crystal & space group & method & result \\
\hline
N1 Na1 O2 & Imm2, no. 44 & PBE+D3(BJ) & unit-cell volume 107.1 Å³; number of atoms in the cell 8 \\
Al4 As1 In4 N2 P5 & Imm2, no. 44 & DFT (r2SCAN) & cell volume V 648.9 Å³; number of formula units Z 2 \\
Ba1 La2 Se5 Zn1 & Pnma, no. 62 & r2SCAN+rVV10 & cell volume (Z = 4) 1024 Å³ \\
Cd1 Pb1 Se2 & P3m1, no. 156 & PET-MAD-S 1.6 (machine-learned potential) & unit-cell volume 135.0 Å³; number of atoms in the cell 4 \\
rock-salt SrSe & Fm-3m, no. 225 & r2SCAN-L & unit cell volume (Z = 4) 244.7 Å³; volume per atom 30.59 Å³ \\
Hf3SSe2Te3 & P3m1 & rev-vdW-DF2 & unit cell volume (9 atoms) 241.6 Å³ \\
Ge4 Si3 Sn1 & R3m, no. 160 & GFN1-xTB (tight binding) & unit cell volume (hexagonal axes) 581.3 Å³; number of formula units Z 3 \\
Ba1 S3 Te1 & R3c, no. 161 & DFT (r2SCAN) & volume of the unit cell (hexagonal axes) 921.6 Å³; number of formula units Z 6 \\
Ag1 Au1 La4 Rh4 & C2/m, no. 12 & DFT (PBEsol) & unit cell volume (20 atoms) 451.0 Å³; volume per atom 22.55 Å³ \\
Cr5 Ti1 & C2/m, no. 12 & MACE-MPA-0 (machine-learned potential) & volume of the unit cell 149.2 Å³; number of formula units Z 2; volume per atom 12.43 Å³ \\
Al5 As1 Se4 & Immm, no. 71 & optB88-vdW & conventional cell volume (20 atoms) 403.8 Å³; volume per atom 20.19 Å³ \\
Mn3 Rh13 & Amm2, no. 38 & DFT (r2SCAN) & unit-cell volume 439.4 Å³; number of atoms in the cell 32 \\
Co2 Fe6 Mn1 & R-3, no. 148 & DFT (PBEsol) & conventional cell volume (hexagonal axes) 295.1 Å³; number of formula units Z 3 \\
Ga4 K2 O7 & C2221, no. 20 & PBE0 & cell volume 777.9 Å³; number of formula units Z 4 \\
Ge3 Mg4 Sn1 Sr4 & Pm, no. 6 & DFT (PBEsol) & cell volume 313.1 Å³; number of formula units Z 1; volume per atom 26.09 Å³ \\
Si1 Sn1 & Fm-3m, no. 225 & optB88-vdW & unit cell volume 190.2 Å³; number of formula units Z 4 \\